Simulation summary

Formula  Symmetry  System  Functional  Remark  Result
Cd3O2S  Cc  conduction-band electrons  r²SCAN + SOC  The undoped crystal's own electrons and holes change the coefficient by 10 μV/K or more up to 10¹⁸ per cm³ at 600 K and up to 10¹⁸ at 900 K, and the second set's often at heavier doping and lower temperature too. Those values hang on the gap, and on giving electrons and holes the same relaxation time. r2SCAN usually makes a gap too narrow. HSE06 gives these bands a gap of 1.14 eV  maximum PF/τ at 300 K 1.1 ×10¹⁰ W/(m K² s); maximum PF/τ at 600 K 3.2 ×10¹⁰ W/(m K² s); maximum PF/τ at 900 K 6.1 ×10¹⁰ W/(m K² s)
BaSrAuN  Cmcm  holes in the valence band  r²SCAN + SOC  The undoped crystal's own electrons and holes change the coefficient by 10 μV/K or more up to 10¹⁹ per cm³ at 300 K, up to 10²⁰ at 600 K and up to 10²¹ at 900 K, and the second set's often at heavier doping and lower temperature too. Those values, of which some even have their sign reversed, hang on the gap, and on giving electrons and holes the same relaxation time. r2SCAN usually makes a gap too narrow  maximum PF/τ at 300 K 9.8 ×10¹⁰ W/(m K² s); maximum PF/τ at 600 K 16 ×10¹⁰ W/(m K² s); maximum PF/τ at 900 K 24 ×10¹⁰ W/(m K² s)
ordered Mg0.5Zn0.5Se  I-42d  holes in the valence band  HSE06 + SOC  -  maximum PF/τ at 300 K 8.2 ×10¹⁰ W/(m K² s); maximum PF/τ at 600 K 26 ×10¹⁰ W/(m K² s); maximum PF/τ at 900 K 50 ×10¹⁰ W/(m K² s)
NaLi2AsO4  Pmn2_1  conduction-band electrons  r²SCAN + SOC  -  maximum PF/τ at 300 K 3.0 ×10¹⁰ W/(m K² s); maximum PF/τ at 600 K 8.3 ×10¹⁰ W/(m K² s); maximum PF/τ at 900 K 15 ×10¹⁰ W/(m K² s)
MgCdTe2  P3m1  holes  HSE06 + SOC  -  maximum PF/τ at 300 K 5.6 ×10¹⁰ W/(m K² s); maximum PF/τ at 600 K 16 ×10¹⁰ W/(m K² s); maximum PF/τ at 900 K 27 ×10¹⁰ W/(m K² s)
Ag2HgSnTe3S  Cm  conduction-band electrons  HSE06 + SOC  -  peak τ-scaled power factor σS²/τ at 300 K under the constraint abs(S) ≥ 100 μV K⁻¹ 1.1 ×10¹⁰ W/(m K² s); peak τ-scaled power factor σS²/τ at 600 K under the constraint abs(S) ≥ 100 μV K⁻¹ 8.8 ×10¹⁰ W/(m K² s); peak τ-scaled power factor σS²/τ at 900 K under the constraint abs(S) ≥ 100 μV K⁻¹ 23 ×10¹⁰ W/(m K² s)
caesium silver indium chloride double perovskite  -  holes in the valence band  r²SCAN + SOC  -  maximum PF/τ at 300 K 28 ×10¹⁰ W/(m K² s); maximum PF/τ at 600 K 49 ×10¹⁰ W/(m K² s); maximum PF/τ at 900 K 60 ×10¹⁰ W/(m K² s)
Bi3SbSe6  P2_1/m  conduction-band electrons  r²SCAN + SOC  The undoped crystal's own electrons and holes change the coefficient by 10 μV/K or more up to 10¹⁸ per cm³ at 600 K and up to 10¹⁹ at 900 K, and the second set's often at heavier doping and lower temperature too. Those values hang on the gap, and on giving electrons and holes the same relaxation time. r2SCAN usually makes a gap too narrow. HSE06 gives these bands a gap of 0.86 eV  maximum PF/τ at 300 K 6.0 ×10¹⁰ W/(m K² s); maximum PF/τ at 600 K 10 ×10¹⁰ W/(m K² s); maximum PF/τ at 900 K 14 ×10¹⁰ W/(m K² s)
IrTaO4  I4_1md  conduction-band electrons  HSE06 + SOC  -  peak τ-scaled power factor σS²/τ at 300 K under the constraint abs(S) ≥ 100 μV K⁻¹ 11 ×10¹⁰ W/(m K² s)
weberite-type La3TaO7  Cmcm  holes  r²SCAN + SOC  -  maximum PF/τ at 300 K 8.1 ×10¹⁰ W/(m K² s); maximum PF/τ at 600 K 16 ×10¹⁰ W/(m K² s); maximum PF/τ at 900 K 19 ×10¹⁰ W/(m K² s)
Mg4P6ON12  I-43m  holes in the valence band  r²SCAN + SOC  -  maximum PF/τ at 300 K 26 ×10¹⁰ W/(m K² s); maximum PF/τ at 600 K 33 ×10¹⁰ W/(m K² s); maximum PF/τ at 900 K 33 ×10¹⁰ W/(m K² s)
SrTa2V2O11  Cm  conduction-band electrons  HSE06 + SOC  -  maximum PF/τ at 300 K 4.3 ×10¹⁰ W/(m K² s); maximum PF/τ at 600 K 12 ×10¹⁰ W/(m K² s); maximum PF/τ at 900 K 21 ×10¹⁰ W/(m K² s)
Cd5SeS4  R3m  holes  r²SCAN + SOC  -  maximum PF/τ at 300 K 2.8 ×10¹⁰ W/(m K² s); maximum PF/τ at 600 K 7.7 ×10¹⁰ W/(m K² s)
anti-Ruddlesden-Popper Sr4Sb2O  -  conduction-band electrons  HSE06 + SOC  -  maximum PF/τ at 300 K 2.5 ×10¹⁰ W/(m K² s); maximum PF/τ at 600 K 7.7 ×10¹⁰ W/(m K² s); maximum PF/τ at 900 K 18 ×10¹⁰ W/(m K² s)
Sr3Al2MoO9  P-3m1  holes in the valence band  HSE06 + SOC  -  maximum PF/τ at 300 K 22 ×10¹⁰ W/(m K² s); maximum PF/τ at 600 K 54 ×10¹⁰ W/(m K² s); maximum PF/τ at 900 K 73 ×10¹⁰ W/(m K² s)
2H-molybdenum(IV) selenide  P6_3/mmc  holes in the valence band  r²SCAN + SOC  The undoped crystal's own electrons and holes change the coefficient by 10 μV/K or more up to 10¹⁸ per cm³ at 900 K, and the second set's often at heavier doping and lower temperature too. Those values hang on the gap, and on giving electrons and holes the same relaxation time. r2SCAN usually makes a gap too narrow. HSE06 gives these bands a gap of 1.46 eV  maximum PF/τ at 300 K 5.7 ×10¹⁰ W/(m K² s); maximum PF/τ at 600 K 19 ×10¹⁰ W/(m K² s); maximum PF/τ at 900 K 38 ×10¹⁰ W/(m K² s)
DyCuW2O8  P-1  conduction-band electrons  DFT-HSE06  -  maximum PF/τ at 300 K 8.8 ×10¹⁰ W/(m K² s); maximum PF/τ at 600 K 20 ×10¹⁰ W/(m K² s); maximum PF/τ at 900 K 27 ×10¹⁰ W/(m K² s)
β-dimagnesium diphosphate  C2/m  holes in the valence band  HSE06 + SOC  -  maximum PF/τ at 300 K 8.8 ×10¹⁰ W/(m K² s); maximum PF/τ at 600 K 18 ×10¹⁰ W/(m K² s); maximum PF/τ at 900 K 24 ×10¹⁰ W/(m K² s)
BiCuO2  P2_1/m  holes in the valence band  HSE06 + SOC  -  maximum PF/τ at 300 K 19 ×10¹⁰ W/(m K² s); maximum PF/τ at 600 K 42 ×10¹⁰ W/(m K² s); maximum PF/τ at 900 K 52 ×10¹⁰ W/(m K² s)
Sr6GaN5  P63/mcm  holes  HSE06 + SOC  -  maximum PF/τ at 300 K 4.8 ×10¹⁰ W/(m K² s); maximum PF/τ at 600 K 7.9 ×10¹⁰ W/(m K² s)
brizziite (sodium metaantimonate)  -  holes in the valence band  r²SCAN + SOC  The holes are so heavy that they may hop rather than move in bands, which the calculation assumes  maximum PF/τ at 300 K 13 ×10¹⁰ W/(m K² s); maximum PF/τ at 600 K 13 ×10¹⁰ W/(m K² s); maximum PF/τ at 900 K 13 ×10¹⁰ W/(m K² s)
SbAsTeSe2  R3m  holes in the valence band  r²SCAN + SOC  The undoped crystal's own electrons and holes change the coefficient by 10 μV/K or more up to 10¹⁹ per cm³ at 600 K and up to 10²⁰ at 900 K, and the second set's often at heavier doping and lower temperature too. Those values hang on the gap, and on giving electrons and holes the same relaxation time. r2SCAN usually makes a gap too narrow. HSE06 gives these bands a gap of 0.32 eV  maximum PF/τ at 300 K 23 ×10¹⁰ W/(m K² s); maximum PF/τ at 600 K 52 ×10¹⁰ W/(m K² s)
AgCuIn2Sn2S8  Imm2  holes in the valence band  r²SCAN + SOC  The undoped crystal's own electrons and holes change the coefficient by 10 μV/K or more up to 10¹⁸ per cm³ at 600 K and up to 10¹⁹ at 900 K, and the second set's often at heavier doping and lower temperature too. Those values, of which some even have their sign reversed, hang on the gap, and on giving electrons and holes the same relaxation time. r2SCAN usually makes a gap too narrow. HSE06 gives these bands a gap of 1.38 eV  maximum PF/τ at 300 K 31 ×10¹⁰ W/(m K² s); maximum PF/τ at 600 K 37 ×10¹⁰ W/(m K² s); maximum PF/τ at 900 K 39 ×10¹⁰ W/(m K² s)
ordered Mg0.5Zn0.5Se0.5S0.5  P3m1  holes in the valence band  r²SCAN + SOC  -  peak τ-scaled power factor σS²/τ at 300 K under the constraint abs(S) ≥ 100 μV K⁻¹ 5.3 ×10¹⁰ W/(m K² s); peak τ-scaled power factor σS²/τ at 600 K under the constraint abs(S) ≥ 100 μV K⁻¹ 18 ×10¹⁰ W/(m K² s)
lanthanum yttriate  P2_1/m  holes in the valence band  r²SCAN + SOC  -  maximum PF/τ at 300 K 23 ×10¹⁰ W/(m K² s); maximum PF/τ at 600 K 34 ×10¹⁰ W/(m K² s); maximum PF/τ at 900 K 38 ×10¹⁰ W/(m K² s)
Bi2Te3  Fmm2  electrons  HSE06 + SOC  -  peak τ-scaled power factor σS²/τ at 900 K under the constraint abs(S) ≥ 100 μV K⁻¹ 12 ×10¹⁰ W/(m K² s)
Na3P3O6N3H3·H2O  C2  holes in the valence band  HSE06 + SOC  The holes are so heavy that they may hop rather than move in bands, which the calculation assumes  maximum PF/τ at 300 K 2.6 ×10¹⁰ W/(m K² s); maximum PF/τ at 600 K 2.4 ×10¹⁰ W/(m K² s); maximum PF/τ at 900 K 2.6 ×10¹⁰ W/(m K² s)
K2NaGaP2  Ibam  holes  HSE06 + SOC  -  maximum PF/τ at 300 K 18 ×10¹⁰ W/(m K² s); maximum PF/τ at 600 K 34 ×10¹⁰ W/(m K² s); maximum PF/τ at 900 K 41 ×10¹⁰ W/(m K² s)
Cd4SiS6  Cc  conduction-band electrons  r²SCAN + SOC  -  maximum PF/τ at 300 K 1.9 ×10¹⁰ W/(m K² s); maximum PF/τ at 600 K 5.2 ×10¹⁰ W/(m K² s); maximum PF/τ at 900 K 9.5 ×10¹⁰ W/(m K² s)
Bi2O2(SO4)  C2/c  holes in the valence band  HSE06 + SOC  -  maximum PF/τ at 300 K 9.2 ×10¹⁰ W/(m K² s); maximum PF/τ at 600 K 18 ×10¹⁰ W/(m K² s); maximum PF/τ at 900 K 24 ×10¹⁰ W/(m K² s)
Hf2Pd2InBi  I-42d  conduction-band electrons  HSE06 + SOC  -  maximum PF/τ at 300 K 12 ×10¹⁰ W/(m K² s); maximum PF/τ at 600 K 31 ×10¹⁰ W/(m K² s); maximum PF/τ at 900 K 53 ×10¹⁰ W/(m K² s)
Ag3Sn2Ge3P6  I-43m  conduction-band electrons  HSE06 + SOC  -  maximum PF/τ at 300 K 10 ×10¹⁰ W/(m K² s); maximum PF/τ at 600 K 26 ×10¹⁰ W/(m K² s); maximum PF/τ at 900 K 45 ×10¹⁰ W/(m K² s)